Compound, Symmetry, Method, Unit-cell volume (Z = 2) [Å³]
CuPdSn2S6, Cm, r2SCAN+rVV10, 460.3